First-principles data

- Au5Mn2Pd5 (space group C2/m): DFT-r2SCAN elastic constant C44 68.6 GPa, elastic constant C55 62.9 GPa, elastic constant C66 68.6 GPa, elastic constant C15 -0.2 GPa, elastic constant C25 -1.6 GPa, elastic constant C35 -1.1 GPa
- Cs2PtSe2 (space group Immm): r2SCAN+rVV10 elastic constant C11 104 GPa, elastic constant C12 21.3 GPa, elastic constant C13 16.6 GPa, elastic constant C22 39.6 GPa, elastic constant C23 22.2 GPa, elastic constant C33 54.1 GPa
- I12PtTb7 (space group R-3): r2SCAN+rVV10 elastic constant C15 -1.5 GPa
- Ir2Ni2P3Y2 (space group I-4m2): DFT-r2SCAN elastic constant C11 299 GPa, elastic constant C12 128 GPa, elastic constant C13 94.6 GPa, elastic constant C33 318 GPa, elastic constant C44 64.9 GPa, elastic constant C66 113 GPa
- GeTe3Zr (space group Pnma): r2SCAN+rVV10 elastic constant C44 11.7 GPa, elastic constant C55 10.9 GPa, elastic constant C66 26.2 GPa
- BaAg2GeSe2S2 (space group C2): r2SCAN+rVV10 and r2SCAN elastic constant C44 19.2 GPa, elastic constant C55 16.1 GPa, elastic constant C66 13.0 GPa, elastic constant C15 -12.9 GPa, elastic constant C25 -4.0 GPa, elastic constant C35 -10.8 GPa
- Ba5Si2Te (space group I4/mcm): DFT-r2SCAN elastic constant C11 49.5 GPa, elastic constant C12 14.2 GPa, elastic constant C13 18.8 GPa, elastic constant C33 27.5 GPa, elastic constant C44 16.4 GPa, elastic constant C66 13.2 GPa
- K2O7TeU (space group P2_1/c): DFT-r2SCAN elastic constant C46 4.1 GPa
- half-Heusler PtSnTh: DFT-r2SCAN elastic constant C11 197 GPa, elastic constant C12 76.7 GPa, elastic constant C44 38.1 GPa
- Sr2HoMoO6 (space group P21/c): r2SCAN+U elastic constant C11 233 GPa, elastic constant C12 128 GPa, elastic constant C13 98.1 GPa, elastic constant C22 228 GPa, elastic constant C23 85.8 GPa, elastic constant C33 266 GPa
- MoNb4Ru3 (space group Pmmm): DFT-r2SCAN elastic constant C11 311 GPa, elastic constant C12 203 GPa, elastic constant C13 194 GPa, elastic constant C22 347 GPa, elastic constant C23 189 GPa, elastic constant C33 352 GPa
- B6O12TeZn4 (space group I-43m): DFT-r2SCAN elastic constant C11 288 GPa, elastic constant C12 140 GPa, elastic constant C44 98.8 GPa
- CsGa3S5 (space group P21/c): r2SCAN+rVV10 elastic constant C46 -1.0 GPa
- C4IrSc3 (space group C2/m): DFT-r2SCAN elastic constant C44 129 GPa, elastic constant C55 131 GPa, elastic constant C66 134 GPa, elastic constant C15 -29.9 GPa, elastic constant C25 -27.1 GPa, elastic constant C35 -29.9 GPa
- Ga3AsTe2Se (space group Cm): r2SCAN+rVV10 and r2SCAN elastic constant C46 5.6 GPa
- tetragonal BiCoO3 (space group P4mm): r2SCAN+U and HSE06 elastic constant C11 183 GPa, elastic constant C12 96.5 GPa, elastic constant C13 48.9 GPa, elastic constant C33 102 GPa, elastic constant C44 19.9 GPa, elastic constant C66 92.9 GPa
- NbPd6Sb (space group P4/mmm): DFT-r2SCAN elastic constant C11 251 GPa, elastic constant C12 148 GPa, elastic constant C13 141 GPa, elastic constant C33 228 GPa, elastic constant C44 53.3 GPa, elastic constant C66 93.9 GPa
- CuZrTiS4 (space group Imma): DFT-r2SCAN elastic constant C11 140 GPa, elastic constant C12 59.3 GPa, elastic constant C13 68.3 GPa, elastic constant C22 153 GPa, elastic constant C23 70.8 GPa, elastic constant C33 134 GPa
- Rh5V4W (space group Pmmm): DFT-r2SCAN elastic constant C44 131 GPa, elastic constant C55 40.7 GPa, elastic constant C66 140 GPa
- thortveitite-type Mn2P2O7 (space group C2/m): r2SCAN+U elastic constant C44 77.2 GPa, elastic constant C55 61.9 GPa, elastic constant C66 33.3 GPa, elastic constant C15 4.3 GPa, elastic constant C25 23.5 GPa, elastic constant C35 12.8 GPa
- MgCoZn12 (space group C2/m): DFT-r2SCAN elastic constant C44 58.9 GPa, elastic constant C55 43.1 GPa, elastic constant C66 56.9 GPa, elastic constant C15 8.0 GPa, elastic constant C25 -4.0 GPa, elastic constant C35 27.9 GPa
- FeGa3Mn2 (space group Cmce): DFT-r2SCAN elastic constant C11 175 GPa, elastic constant C12 74.8 GPa, elastic constant C13 73.8 GPa, elastic constant C22 183 GPa, elastic constant C23 90.7 GPa, elastic constant C33 185 GPa
- cascandite (CaHO9ScSi3): DFT-r2SCAN elastic constant C24 3.0 GPa, elastic constant C25 -7.2 GPa, elastic constant C26 -12.9 GPa, elastic constant C34 9.5 GPa, elastic constant C35 -0.1 GPa, elastic constant C36 -8.1 GPa
- Ge4Li4Pr3 (space group Immm): DFT-r2SCAN elastic constant C44 34.2 GPa, elastic constant C55 51.3 GPa, elastic constant C66 61.3 GPa